| crystal | symmetry | method | Sommerfeld coefficient γ in r2SCAN [mJ/(mol K²)] |
|---|---|---|---|
| CS2Sc4 | Cmmm | r²SCAN with the coupling to phonons | 9.09 |
| Mg2IrH2 | Cmmm | r²SCAN with the coupling to phonons | 1.84 |